{"formula": "Rb2AgTaS4", "sg": "Fddd", "xc": "r2SCAN+rVV10", "heat of formation [eV per atom]": -1.21}
{"formula": "TbCuSi2", "sg": "Cmcm", "xc": "r2SCAN", "heat of formation [eV per atom]": -0.65}
{"formula": "BiTe2Br4", "sg": "P-1", "case": "(01-1) slab, outermost layer 2 Br, subsurface TeBr2, from the bulk band edges", "xc": "HSE06", "surface ionization potential (IP) [eV]": 7.09}
{"formula": "MgAl2SiN4", "sg": "I-42m", "xc": "derived from diffusion Monte Carlo on cohesion (with LDA's fixed nodes) and from the RPA on formation and cohesion (on r2SCAN's orbitals)", "cohesive energy missed by the RPA [eV per atom]": 0.23}
{"formula": "Ba2AlTaO6", "sg": "Fm-3m", "xc": "r2SCAN + SOC", "valence-band spin splitting Δ_v [meV]": 0.00, "valence-band spin-splitting strength α_v [eV Å]": 0.00, "conduction-band spin-orbit splitting Δ_SO [eV]": 0.34, "conduction band spin-splitting energy [meV]": 0.00, "linear spin-splitting coefficient of the conduction band [eV Å]": 0.00}
{"formula": "CaY2S4", "sg": "Pnma", "case": "Ca_i, under the most favorable growth conditions for the defect", "xc": "r2SCAN with HSE06 band edges", "remark": "further charges may be stable", "E_form at the VBM (q = +2) [eV]": -1.21, "E_form at the VBM (q = +1) [eV]": 1.13, "E_form at the VBM (q = 0) [eV]": 3.56}
{"formula": "Zr2RuPdSb2", "sg": "I-42d", "xc": "HSE06 + SOC", "relaxation-time-normalized electrical conductivity of the undoped crystal at 600 K [×10¹⁸ per Ω m s]": 0.00011, "relaxation-time-normalized electrical conductivity of the undoped crystal at 900 K [×10¹⁸ per Ω m s]": 0.0091}
{"formula": "SrSnSb2O8", "sg": "C2/m", "xc": "PBEsol", "wavenumber of the lowest-lying optical phonon at the Brillouin zone centre (negative if imaginary) [cm^-1]": -52.14, "orientationally averaged electronic relative permittivity ε_r,∞": 3.951, "mean long-wavelength refractive index": 1.988}
{"formula": "V3P", "sg": "P42/n", "case": "(210) surface", "xc": "r2SCAN", "E_vac − E_F [eV]": 3.92}
{"formula": "Bi2ZrF11", "sg": "Ibam", "xc": "r2SCAN", "Zr quadrupolar coupling magnitude [MHz]": 26.5, "highest Zr NQR frequency [MHz]": 7.19}
{"formula": "La4CTe", "sg": "C2/c", "xc": "r2SCAN", "average volume per atom [Å³/atom]": 31.2}
{"formula": "Ba4Bi2O", "sg": "I4mm", "xc": "HSE06 + SOC", "intrinsic S at 300 K [μV/K]": 101, "intrinsic S at 600 K [μV/K]": 63, "intrinsic S at 900 K [μV/K]": 41}
{"formula": "Gd2Po2O7", "sg": "Fd-3m", "xc": "r2SCAN", "remark": "the magnetic order is undecided", "largest local moment [μ_B]": 6.88, "volume magnetization μ_0M [T]": 0.00, "energy advantage of parallel spin alignment over the best alternative arrangement [meV per magnetic atom]": -2}
{"formula": "KSr(CO3)2", "sg": "C2/c", "xc": "r2SCAN", "volume magnetization μ_0M [T]": 0.078, "spin polarisation at the Fermi level [%]": -100}
{"formula": "Ti2NiRu", "sg": "P4/mmm", "case": "ruthenium-99 Mössbauer spectra", "xc": "r2SCAN", "Ru IS vs. Ru metal [mm/s]": 0.20, "quadrupole coupling eQV_zz at the Ru site [mm/s]": -0.15, "EFG tensor eigenvalue V_zz for Ru [×10²¹ V/m²]": -1.95, "electric field gradient asymmetry η at the ruthenium nucleus": 0.15}
{"formula": "BaAu2SnTe4", "sg": "I222", "xc": "r2SCAN+rVV10", "bulk modulus [GPa]": 24.6}